Computed values

crystal  symmetry  functional  result
Ba₆Ti₃Te₂O₁₈  Immm  DFT (r2SCAN)  net moment 0.00 μB/formula unit
CaSb₂O₄  R-3m  r2SCAN+rVV10  net moment per formula unit 0.00 μB
MnAlF₅  Cmcm  r2SCAN+U  net moment 0.00 μB/formula unit
CsRb₃F₄  Pm-3m  DFT (r2SCAN)  magnetic moment per formula unit 0.00 μB